rhombohedral Al4C3(0001)/orthorhombic LaYO3(110) junction by r2SCAN+rVV10 with HSE06 band edges -> barrier height for holes going from the film to the substrate 2.07 eV, barrier height for electrons going from the substrate to the film -2.14 eV
cubic GaAs(100)/cubic BN(100) junction by r2SCAN+rVV10 with HSE06 band edges -> barrier height for holes going from the film to the substrate 2.89 eV, barrier height for electrons going from the substrate to the film -1.60 eV
TiO2(100) (P4_2/mnm)/tetragonal Ca4P2O(001) junction by r2SCAN+rVV10 with HSE06 band edges -> barrier height for holes going from the film to the substrate -2.73 eV, barrier height for electrons going from the substrate to the film -1.39 eV
Fm-3m CdF2(111) on Fm-3m LiF(100) by r2SCAN+rVV10 with HSE06 band edges -> barrier height for holes going from the film to the substrate 0.225 eV, barrier height for electrons going from the substrate to the film -6.40 eV
hexagonal InGaO3(11-20)/cubic GaAs(110) junction by r2SCAN+rVV10 with HSE06 band edges -> barrier height for holes going from the film to the substrate -2.95 eV, barrier height for electrons going from the substrate to the film -0.96 eV
tetragonal CdGeAs2(100)/orthorhombic CsPbBr3(010) junction by r2SCAN+rVV10 with HSE06 band edges -> barrier height for holes going from the film to the substrate 0.201 eV, barrier height for electrons going from the substrate to the film -1.01 eV
orthorhombic BaCl2(001)/hexagonal GaS(0001) junction by r2SCAN+rVV10 with HSE06 band edges -> barrier height for holes going from the film to the substrate -1.11 eV, barrier height for electrons going from the substrate to the film 2.86 eV
orthorhombic CaZrO3(010)/orthorhombic FeP2(101) junction by r2SCAN+rVV10 with HSE06 band edges -> barrier height for holes going from the film to the substrate -2.58 eV, barrier height for electrons going from the substrate to the film 1.44 eV
rhombohedral SnSb2Te4(0001)/cubic AlP(110) junction by r2SCAN+rVV10 with HSE06 band edges -> barrier height for holes going from the film to the substrate 0.79 eV, barrier height for electrons going from the substrate to the film -1.26 eV
orthorhombic AgCuS(010)/tetragonal AlInP2(001) [zincblende (100)] junction by r2SCAN+rVV10 with HSE06 band edges -> barrier height for holes going from the film to the substrate 0.0813 eV, barrier height for electrons going from the substrate to the film -0.977 eV
rhombohedral SnSb2Te4(0001)/rhombohedral KTbS2(10-11) junction by r2SCAN+rVV10 with HSE06 band edges (remark: 4f levels left out) -> barrier height for holes going from the film to the substrate 0.949 eV, barrier height for electrons going from the substrate to the film -1.97 eV
cubic TiCoSb(100)/tetragonal CaHCl(001) junction by r2SCAN+rVV10 with HSE06 band edges -> barrier height for holes going from the film to the substrate 2.85 eV, barrier height for electrons going from the substrate to the film -0.677 eV
I4/mcm CsN3(101) on P63mc ZnO(10-10) by r2SCAN+rVV10 with HSE06 band edges -> barrier height for holes going from the film to the substrate -0.896 eV, barrier height for electrons going from the substrate to the film 1.99 eV
SnSe(010) (Cmcm)/cubic BeSe(110) junction by r2SCAN+rVV10 with HSE06 band edges -> barrier height for holes going from the film to the substrate 1.94 eV, barrier height for electrons going from the substrate to the film -0.91 eV
tetragonal Ca4Sb2O(001)/cubic Si(111) junction by r2SCAN+rVV10 with HSE06 band edges -> barrier height for holes going from the film to the substrate -0.325 eV, barrier height for electrons going from the substrate to the film -0.0761 eV
orthorhombic Y3TaO7(100)/orthorhombic Y3GaO6(110) junction by r2SCAN+rVV10 with HSE06 band edges -> barrier height for holes going from the film to the substrate 0.72 eV, barrier height for electrons going from the substrate to the film 0.35 eV